Task: estimate the r2SCAN+U result for Sm<sub>9</sub>Fe<sub>8</sub>Ge<sub>12</sub>O<sub>48</sub> [P1].
Answer: volume of the conventional unit cell 966.4 Å³ and number of formula units Z 1

Q: What does r2SCAN+rVV10 give for KLaTc<sub>2</sub>O<sub>6</sub> [P4/mmm]?
A: The volume of the unit cell (Z = 1) is 123.3 Å³.

Task: estimate the optB86b-vdW result for AuGaI4 [P2/c].
Answer: volume of the unit cell (Z = 2) 473.9 Å³

Q: What does PET-OMAD-S (machine-learned potential) give for NaBeAs [P-6m2]?
A: The unit cell volume is 56.57 Å³ and the number of formula units Z is 1.

Task: estimate the DFT-PBEsol result for CoFePt<sub>2</sub> [I-4m2] (remark: not the ground state).
Answer: unit cell volume (Z = 2) 104.7 Å³ and volume per atom 13.09 Å³

Q: What does DFT (r2SCAN) give for K<sub>2</sub>ZrTe<sub>3</sub> [P2<sub>1</sub>/c]?
A: The cell volume (Z = 4) is 889.4 Å³ and the volume per atom is 37.06 Å³.

Q: What does MACE-MPA-0 (machine-learned potential) give for Pd<sub>3</sub>Sn [P6<sub>3</sub>/mmc]?
A: The cell volume is 132.6 Å³, the number of formula units Z is 2 and the volume per atom is 16.58 Å³.

Q: What does DFT-PBEsol give for Ni<sub>4</sub>In<sub>3</sub>Sn<sub>3</sub> [P2/c]?
A: The unit cell volume is 354.1 Å³ and the number of atoms in the cell is 20.

Task: estimate the DFT-PBEsol result for Hf<sub>2</sub>NbGa [P4/mmm].
Answer: volume of the conventional unit cell (Z = 1) 74.21 Å³

Task: estimate the DFT (LDA) result for In4BiSb3 [P-43m].
Answer: cell volume V 275.7 Å³, number of formula units Z 1 and volume per atom 34.47 Å³

Task: estimate the r2SCAN+rVV10 result for Ba<sub>4</sub>Co<sub>2</sub>Se<sub>4</sub>I<sub>5</sub> [I4/m].
Answer: volume of the conventional unit cell (Z = 2) 1012 Å³

Task: estimate the PET-OMat-S (machine-learned potential) result for RuSi<sub>2</sub> [Fm-3m].
Answer: unit cell volume 183.1 Å³, number of formula units Z 4 and volume per atom 15.26 Å³